DFT results

| formula | space group | case | functional | remark | result |
|---|---|---|---|---|---|
| glassy Ge<sub>0.23</sub>Si<sub>0.05</sub>Te<sub>0.62</sub>Se<sub>0.1</sub> | - | - | r²SCAN+rVV10 | a learned potential made the glass; this method failed its lab check; its conductivities tend to be low | κ<sub>AF</sub> at 600 K 0.121 W/mK |
| glassy Ge<sub>0.21</sub>As<sub>0.26</sub>Te<sub>0.43</sub>Se<sub>0.1</sub> | - | - | r²SCAN+rVV10 | a learned potential made the glass | electronic contribution to the dielectric constant 13.9; static dielectric constant 20.3 |
| yttrium vanadium oxide (Y<sub>2</sub>V<sub>2</sub>O<sub>7</sub>) | Fd-3m | - | r²SCAN+U | - | elastic constant C<sub>11</sub> 367 GPa; elastic constant C<sub>12</sub> 133 GPa; elastic constant C<sub>44</sub> 85.8 GPa |
| BaGa2Se4 | Cccm | - | LC-ωPBE | - | calculated energy band gap 7.52 eV |
| LaAg2Al2 | P4/nmm | - | r2SCAN | - | bulk modulus B<sub>0</sub> 83 GPa |
| NbMn<sub>4</sub>Rh intermetallic | F-43m | - | r2SCAN | - | volume per atom 14.0 A^3/atom |
| rubidium sodium magnesium phosphide (RbNaMg<sub>2</sub>P<sub>2</sub>) | P4mm | substitutional As impurity at the P site (site 2 of 2), 12.5% As doping | vdW-DF3-opt1 | - | calculated maximum gap around the Fermi energy 1.090 eV; calculated HOMO-LUMO gap 1.090 eV |
| MgZn<sub>2</sub>TeO<sub>6</sub> | C2/c | - | r2SCAN | - | magnitude of C<sub>Q</sub>(Zn) 18.0 MHz; highest NQR transition frequency for Zn 5.09 MHz; electric field gradient (EFG) V<sub>zz</sub> at tellurium nuclei -10.8 ×10²¹ V/m²; electric field gradient asymmetry η at the tellurium nucleus 0.09 |
| Li3Tl3CdCl8 | R-3m | - | r²SCAN+rVV10 shifted to the HSE06 gap | - | direct absorption edge (α = 1 μm⁻¹) 4.06 eV; calculated E<sub>onset</sub> − E<sub>g</sub> 1.13 eV; direct absorption edge (α = 10 μm⁻¹) 4.20 eV; α<sub>direct</sub> at λ = 589 nm 0.00 per μm; ideal PCE at 0.5 μm absorber thickness (direct transitions only) 0.0 % |
| CaIrZnIn | C2/m | - | r2SCAN | - | elastic constant C<sub>46</sub> 6.4 GPa |
| monoclinic BaHgCd₂GeS₆ | Cc, monoclinic | - | HSE06 | - | calculated energy band gap 2.73 eV |
| ordered Mg<sub>0.5</sub>Zn<sub>0.5</sub>S | Pna2<sub>1</sub> | - | r2SCAN | - | elastic constant C<sub>44</sub> 23.9 GPa; elastic constant C<sub>55</sub> 22.4 GPa; elastic constant C<sub>66</sub> 26.3 GPa |
| monoclinic zinc diarsenide | - | - | r2SCAN | - | large-polaron binding energy for holes 4 meV; electron polaron binding energy (Fröhlich model) 2 meV |
| C<sub>18</sub>H<sub>12</sub>O<sub>4</sub>S<sub>4</sub> | P-1 | - | HSE06 | - | calculated E<sub>g</sub> (direct) 3.17 eV; calculated E<sub>gap</sub> with SO coupling 2.97 eV |
| RbCeCoSe3 | Cmcm | - | r²SCAN+rVV10 | - | E<sub>form</sub> -1.43 eV/atom |
| HfTi<sub>2</sub>S<sub>2</sub>Se<sub>4</sub> | P3m1 | - | r²SCAN+rVV10 | - | lowest zone-centre optic mode frequency (negative when imaginary) 21.43 cm^-1 |